Calculated properties

Task: estimate the r2SCAN+rVV10 result for YH2(111)/Cu2HgSiSe4(110) (remark: this method failed a lab check: work of separation).
Answer: ideal work of separation 1.27 J m-2

Q: What does r2SCAN+rVV10 give for P63/mmc LiO(0001) on R-3c RhF3(01-12)?
A: The ideal work of separation is 1.07 J m-2, the minimum interfacial distance is 1.71 Å and the interface dipole potential is -4.41 eV.

Task: estimate the r2SCAN+rVV10 result for Fm-3m NbN(100) on Pmmn CuTe(001).
Answer: ideal work of separation 1.11 J m-2, minimum interfacial distance 2.99 Å and ΔΦ (NbN relative to CuTe) -1.63 eV

Task: estimate the r2SCAN+rVV10 result for RuGe(100)/ferroelectric orthorhombic HfO2(100).
Answer: ideal work of separation 1.34 J m-2, minimum interfacial distance 2.07 Å and interface dipole potential -0.33 eV

Task: estimate the r2SCAN+rVV10 result for Pd7Se4(010)/AlP(100) (remark: this method failed a lab check: work of separation).
Answer: ideal work of separation 2.24 J m-2

Q: What does r2SCAN+rVV10 give for F-43m GaP(100) on Fdd2 Ba3P4(110)?
A: The ideal work of separation is 0.877 J m-2, the minimum interfacial distance is 2.19 Å and the interface dipole potential is 1.71 eV.

Q: What does r2SCAN+rVV10 give for P-4m2 AlInAs2(100) [zincblende (110)] on I-42d CuGaSe2(101)?
A: The ideal work of separation is 0.89 J m-2, the minimum interfacial distance is 2.29 Å and the interface dipole potential is -0.02 eV.

Task: estimate the r2SCAN+rVV10 result for Pt2B(0001)/monoclinic HfZrO4(102) [ferroelectric hafnia (210)] (remark: this method failed a lab check: work of separation).
Answer: ideal work of separation 1.38 J m-2

Task: estimate the r2SCAN+rVV10 result for ThSe(100)/BaHCl(001) (remark: this method failed a lab check: work of separation).
Answer: ideal work of separation 1.01 J m-2

Task: estimate the r2SCAN+rVV10 result for Ta3Al2C(110)/RbDyS2(0001) (remark: this method failed a lab check: work of separation).
Answer: ideal work of separation 0.389 J m-2

Q: What does r2SCAN+rVV10 give for ScAl3N4(010) [wurtzite (11-20)]/ZrSiO4(110)?
A: The ideal work of separation is 1.37 J m-2, the minimum interfacial distance is 1.79 Å and the interface dipole potential is -1.08 eV.

Task: estimate the r2SCAN+rVV10 result for Cu2HgGeS4(110)/RbSmO2(10-14).
Answer: ideal work of separation 0.58 J m-2, minimum interfacial distance 1.88 Å and interface dipole potential 2.27 eV

Task: estimate the r2SCAN+rVV10 result for Al(100)/Pd13Te3(100).
Answer: ideal work of separation 4.15 J m-2, minimum interfacial distance 2.46 Å and ΔΦ (Al relative to Pd13Te3) -0.313 eV

Q: What does r2SCAN+rVV10 give for P63/mmc GaS(0001) on F-43m BeSe(111)A?
A: The ideal work of separation is 0.336 J m-2, the minimum interfacial distance is 2.60 Å and the interface dipole potential is -0.902 eV.

Task: estimate the r2SCAN+rVV10 result for MgCN2(01-12)/SrCaSn(001), lattice match 3.
Answer: ideal work of separation 0.582 J m-2, minimum interfacial distance 2.69 Å and interface dipole potential -0.186 eV

Q: What does r2SCAN+rVV10 give for BaO2(001)/InP(100)?
A: The ideal work of separation is 0.478 J m-2, the minimum interfacial distance is 2.43 Å and the interface dipole potential is -0.985 eV.